Calculated properties

Q: What does PBEsol give for the silver copper vanadium telluride Ag2CuVTe4 (space group P-42m, #111)?
A: The cell volume V is 227.6 Å³, the number of atoms in the cell is 8 and the volume per atom is 28.45 Å³.

Task: estimate the r²SCAN result for the copper silver gold silicide Cu3Ag2AuSi (space group R-3m, #166).
Answer: unit cell volume (hexagonal axes) 308.1 Å³ and number of atoms in the cell 21

Task: estimate the rev-vdW-DF2 result for the zirconium titanium sulfide Zr2TiS6 (space group P-31m, #162).
Answer: volume of the conventional unit cell (Z = 1) 190.8 Å³

Q: What does r²SCAN give for Mg2SeS (space group R3m, #160)?
A: The unit-cell volume (hexagonal axes) is 293.3 Å³ and the number of atoms in the cell is 12.

Task: estimate the PBEsol result for rock-salt UN.
Answer: conventional cell volume (8 atoms) 111.4 Å³ and volume per atom 13.92 Å³

Task: estimate the PBE+D3(BJ) result for the yttrium scandium chloride YScCl6 (space group R3, #146).
Answer: volume of the conventional unit cell (hexagonal axes, Z = 3) 659.2 Å³

Q: What does r2SCAN+D3(BJ) give for W3ZrS6Te2 (space group Imm2, #44)?
A: The conventional cell volume (Z = 2) is 502.4 Å³.

Q: What does r2SCAN+rVV10 give for C16H20O2S (space group P-1, #2)?
A: The volume of the unit cell is 678.6 Å³ and the number of formula units Z is 2.

Task: estimate the PBEsol result for TiWGe2Si2 (space group F222, #22).
Answer: unit cell volume (24 atoms) 343.9 Å³

Q: What does r²SCAN give for Y13Co2 intermetallic (space group P-1, #2)?
A: The unit cell volume is 458.6 Å³, the number of atoms in the cell is 15 and the volume per atom is 30.57 Å³.

Q: What does MEAM (force field) give for Mn5Fe2 intermetallic (space group C2/c, #15)?
A: The unit cell volume is 342.4 Å³ and the number of formula units Z is 4.

Task: estimate the HSE06 result for CsCuF3 (space group C2/c).
Answer: unit-cell volume 387.2 Å³ and number of atoms in the cell 20

Task: estimate the r²SCAN result for the sodium lanthanum iridium hydride Na2LaIrH8 (space group P-3m1, #164).
Answer: volume of the conventional unit cell 130.8 Å³ and number of atoms in the cell 12

Q: What does AM05 give for the hafnium titanium niobium nitride HfTiNbN3 (space group P3m1, #156)?
A: The cell volume V is 62.74 Å³ and the number of atoms in the cell is 6.

Task: estimate the r²SCAN result for WAlN2 (space group P3m1).
Answer: cell volume V (Z = 1) 44.25 Å³ and volume per atom 11.06 Å³

Task: estimate the PBEsol result for the tin silicide Sn7Si (space group R3m, #160).
Answer: unit cell volume (hexagonal axes) 789.1 Å³ and number of atoms in the cell 24